First-principles data

We ran r2SCAN+SOC on CsTa(AsO4)2 in C2/m and found that its spin splitting of the valence band is 0.00 meV, its linear-in-k valence-band spin-splitting parameter is 0.00 eV Å, its SOC-induced conduction-band spin splitting is 0.00 meV and its spin-splitting coefficient αCB is 0.00 eV Å.
We ran r2SCAN+SOC on orthorhombic Li2ZnPdF8 in Cmmm and found that its spin splitting of the valence band is 0.00 meV, its linear-in-k valence-band spin-splitting parameter is 0.00 eV Å, its SOC-induced conduction-band spin splitting is 0.00 meV and its spin-splitting coefficient αCB is 0.00 eV Å.
When triclinic C8H8OS2 in P-1 is calculated with r2SCAN+SOC, the spin splitting of the valence band is 0.00 meV, the linear-in-k valence-band spin-splitting parameter is 0.00 eV Å, the SOC-induced conduction-band spin splitting is 0.00 meV and the spin-splitting coefficient αCB is 0.00 eV Å.
When trigonal BaNiTeO6 in P312 is calculated with r2SCAN+SOC, the spin splitting of the valence band is 65 meV and the SOC-induced conduction-band spin splitting is 6 meV.
When Li5TlO4 in P42/nmc is calculated with r2SCAN+SOC, the spin splitting of the valence band is 0.00 meV, the linear-in-k valence-band spin-splitting parameter is 0.00 eV Å, the SOC-induced conduction-band spin splitting is 0.00 meV and the spin-splitting coefficient αCB is 0.00 eV Å.
When rhombohedral Rb2CdGeBr6 in R-3 is calculated with r2SCAN+SOC, the spin splitting of the valence band is 0.00 meV, the linear-in-k valence-band spin-splitting parameter is 0.00 eV Å, the SOC-induced conduction-band spin splitting is 0.00 meV and the spin-splitting coefficient αCB is 0.00 eV Å.
We ran r2SCAN+SOC on trigonal InGeS3 in P-31m and found that its spin splitting of the valence band is 0.00 meV, its linear-in-k valence-band spin-splitting parameter is 0.00 eV Å, its SOC-induced conduction-band spin splitting is 0.00 meV and its spin-splitting coefficient αCB is 0.00 eV Å.
We ran r2SCAN+SOC on monoclinic Na4CuAuAs2 in C2/m and found that its spin splitting of the valence band is 0.00 meV, its linear-in-k valence-band spin-splitting parameter is 0.00 eV Å, its SOC-induced conduction-band spin splitting is 0.00 meV and its spin-splitting coefficient αCB is 0.00 eV Å.